Compound  Symmetry  System  Theory  κ$_{l}$,avg (300 K, BTE, r2SCAN, mass of one element modified) [W m-1 K-1]  Lattice thermal conductivity along the most conductive direction at 300 K (BTE, r2SCAN, atomic mass of one element changed) [W m-1 K-1]  Lowest directional κ$_{L}$ at 300 K (r2SCAN, phonon BTE, mass of one element altered) [W m-1 K-1]  Ratio of maximum to minimum directional lattice thermal conductivity at 300 K from the Boltzmann transport equation with r2SCAN and an altered atomic mass for one element  Direction-averaged κ$_{L}$ at 300 K without isotope scattering (r2SCAN phonon BTE, modified atomic mass for one element) [W m-1 K-1]  Average phonon linewidth-to-frequency ratio at 300 K from the r2SCAN Boltzmann transport equation with the mass of one element modified [%]
Zn$_{2}$GaSbN$_{4}$  Pc, no. 7  temperature: 300, mass of: Sb, mass: 72.6  Boltzmann equation in r2SCAN, with Sb's mass set to 72.6  55.66  59.90  51.95  1.15  58.78  0.7
BaTe2O5  P2/c  temperature: 300, mass of: Ba, mass: 226.0  Boltzmann equation in r2SCAN, with Ba's mass set to 226  1.85  2.87  1.28  2.24  1.86  3.1
wolframite-type ScTaO4  P2/c  temperature: 300, mass of: Sc, mass: 88.9  Boltzmann equation in r2SCAN, with Sc's mass set to 88.9  9.90  12.67  7.16  1.77  9.91  1.6